First-principles data

Formula	Symmetry	Theory	Result
MgY	P-6m2	RPBE	cell volume 178.0 Å³; number of formula units Z 3
HfPt8Cu2	C2/m	r2SCAN	cell volume (Z = 2) 331.5 Å³
3C-GeC	-	PBEsol	cell volume (Z = 4) 95.05 Å³
orthorhombic perovskite MgTiO3	Pnma	PET-MAD-S 1.6 (machine-learned potential)	cell volume (Z = 4) 196.7 Å³
La9Ni5O19	Fmm2	r2SCAN	cell volume (132 atoms) 1870 Å³
Ir3SnPb2	R32	r2SCAN	cell volume (hexagonal axes) 737.6 Å³; number of atoms in the cell 36; volume per atom 20.49 Å³
Ba5MgTe5S	Cm	PET-OMat-S+D3(BJ) (machine-learned potential)	cell volume 924.8 Å³; number of atoms in the cell 24
1T-SnS2	-	HSE06+D3(BJ)	cell volume (3 atoms) 64.99 Å³
HgZn5Te6	C222	Stillinger-Weber (force field)	cell volume 700.9 Å³; number of atoms in the cell 24
Sr2TaNbO7	Amm2	PBEsol	cell volume (44 atoms) 611.4 Å³; volume per atom 13.90 Å³
Mg2AuAlTe4	I-42m	r2SCAN	cell volume (16 atoms) 508.2 Å³
Pd8Se7S	P1	MACE-MPA-0 (machine-learned potential)	cell volume (16 atoms) 328.4 Å³
ZrMnPd6	P4/mmm	PBEsol	cell volume (Z = 1) 120.1 Å³; volume per atom 15.01 Å³
zincblende SiGe	-	r2SCAN	cell volume 171.7 Å³; number of formula units Z 4
La2AlNiO6	C2/m	r2SCAN	cell volume (20 atoms) 223.6 Å³; volume per atom 11.18 Å³
RhPdAs	P4/nmm	r2SCAN	cell volume 93.24 Å³; number of formula units Z 2
TaSn	Pmm2	r2SCAN	cell volume 1553 Å³; number of atoms in the cell 72; volume per atom 21.57 Å³
double perovskite Ba2MnWO6	-	PET-OMat-S+D3(BJ) (machine-learned potential)	cell volume 568.3 Å³; number of formula units Z 4
CuCdSi3As5	Pca21	r2SCAN+rVV10	cell volume 1730 Å³; number of formula units Z 8; volume per atom 21.63 Å³
RbCo2SbCl8	R-3	r2SCAN+U+rVV10	cell volume (hexagonal axes, 36 atoms) 948.6 Å³
Na2CoAlO4	C2/m	PBEsol	cell volume 149.9 Å³; number of formula units Z 2; volume per atom 9.371 Å³
Ti3TaN	Pm-3m	vdW-DF-cx	cell volume (Z = 1) 71.18 Å³; volume per atom 14.24 Å³
ScMgNiRh	P4mm	r2SCAN	cell volume (4 atoms) 60.72 Å³
ScGaN2	R-3m	LDA	cell volume (hexagonal axes, 12 atoms) 120.6 Å³; volume per atom 10.05 Å³